Computed values

1. tetragonal SnBiO2Br (I4mm): HSE06+D3 magnetization M 0.0 μ_B/atom
2. tetragonal PtPd2Ni (P4/mmm): r2SCAN magnetization M 0.5 μ_B/atom
3. monoclinic Al3MgSiP5 (P21): r2SCAN magnetization M 0.0 μ_B/atom
4. Hg(IO3)2 (P21): r2SCAN+rVV10 magnetization M 0.0 μ_B/atom